{"compound": "film of BN(110) (F-43m) on MgPdF6(01-12) (R-3)", "method": "r²SCAN+rVV10 with HSE06 band edges", "E_v(BN) - E_v(MgPdF6) [eV]": 2.71, "E_c(BN) - E_c(MgPdF6) [eV]": 4.27}
{"compound": "P4/nmm BaHCl(001) on P4/nmm LaOF(001)", "method": "r²SCAN+rVV10 with HSE06 band edges", "E_v(BaHCl) - E_v(LaOF) [eV]": 0.637, "E_c(BaHCl) - E_c(LaOF) [eV]": -1.32}
{"compound": "film of CuAlTe2(110) (I-42d) on AlInAs2(100) (P-4m2) [zincblende (110)], fit 3", "method": "r²SCAN+rVV10 with HSE06 band edges", "remark": "this method missed its lab check", "E_v(CuAlTe2) - E_v(AlInAs2) [eV]": 0.07, "E_c(CuAlTe2) - E_c(AlInAs2) [eV]": 0.79}
{"compound": "film of Rb2SnCl6(110) (Fm-3m) on InP(110) (F-43m)", "method": "r²SCAN+rVV10 with HSE06 band edges", "E_v(Rb2SnCl6) - E_v(InP) [eV]": -2.54, "E_c(Rb2SnCl6) - E_c(InP) [eV]": -0.151}
{"compound": "film of KLaO2(10-14) (R-3m) on SrS(100) (Fm-3m)", "method": "r²SCAN+rVV10 with HSE06 band edges", "E_v(KLaO2) - E_v(SrS) [eV]": -0.59, "E_c(KLaO2) - E_c(SrS) [eV]": 1.12}
{"compound": "film of CuAlO2(01-12) (R-3m) on Mg2NF(001) (I41/amd)", "method": "r²SCAN+rVV10 with HSE06 band edges", "E_v(CuAlO2) - E_v(Mg2NF) [eV]": 0.17, "E_c(CuAlO2) - E_c(Mg2NF) [eV]": 0.00}
{"compound": "film of ThO2(110) (Fm-3m) on Pr2O3(110) (Ia-3)", "method": "r²SCAN+rVV10 with HSE06 band edges", "remark": "4f levels left out", "E_v(ThO2) - E_v(Pr2O3) [eV]": 0.0301, "E_c(ThO2) - E_c(Pr2O3) [eV]": 1.02}
{"compound": "film of SrTiO3(110) (Pm-3m) on YSF(10-10) (P63/mmc)", "method": "r²SCAN+rVV10 with HSE06 band edges", "E_v(SrTiO3) - E_v(YSF) [eV]": -1.37, "E_c(SrTiO3) - E_c(YSF) [eV]": -1.57}
{"compound": "P42/mnm MgF2(101) on P21 Te2O5(10-1), fit 3", "method": "r²SCAN+rVV10 with HSE06 band edges", "E_v(MgF2) - E_v(Te2O5) [eV]": -2.44, "E_c(MgF2) - E_c(Te2O5) [eV]": 3.86}
{"compound": "film of Sr2Nb2O7(010) (Cmc21) on LaTaO4(100) (P21/c)", "method": "r²SCAN+rVV10 with HSE06 band edges", "E_v(Sr2Nb2O7) - E_v(LaTaO4) [eV]": -0.66, "E_c(Sr2Nb2O7) - E_c(LaTaO4) [eV]": -1.61}
{"compound": "I41/amd TaBO4(110) on Fm-3m GeTe(100)", "method": "r²SCAN+rVV10 with HSE06 band edges", "E_v(TaBO4) - E_v(GeTe) [eV]": -4.85, "E_c(TaBO4) - E_c(GeTe) [eV]": 0.159}
{"compound": "film of Bi2In4S9(001) (P21/m) on LaTaO4(001) (P21/c)", "method": "r²SCAN+rVV10 with HSE06 band edges", "E_v(Bi2In4S9) - E_v(LaTaO4) [eV]": 1.65}
{"compound": "P42/mnm MgF2(110) on R-3 ZnPtF6(11-20), fit 3", "method": "r²SCAN+rVV10 with HSE06 band edges", "E_v(MgF2) - E_v(ZnPtF6) [eV]": -0.797, "E_c(MgF2) - E_c(ZnPtF6) [eV]": 4.57}
{"compound": "I4/mmm Ba2ZrS4(001) on P63/mmc YCuO2(10-10)", "method": "r²SCAN+rVV10 with HSE06 band edges", "E_v(Ba2ZrS4) - E_v(YCuO2) [eV]": 0.27, "E_c(Ba2ZrS4) - E_c(YCuO2) [eV]": -2.30}
{"compound": "film of Sb2S3(100) (Pnma) on Sb2Te3(0001) (R-3m)", "method": "r²SCAN+rVV10 with HSE06 band edges", "E_v(Sb2S3) - E_v(Sb2Te3) [eV]": -0.892, "E_c(Sb2S3) - E_c(Sb2Te3) [eV]": 0.681}
{"compound": "P3121 Te(10-10) on R-3m NaTmS2(10-14)", "method": "r²SCAN+rVV10 with HSE06 band edges", "remark": "4f levels left out", "E_v(Te) - E_v(NaTmS2) [eV]": 1.17, "E_c(Te) - E_c(NaTmS2) [eV]": -1.59}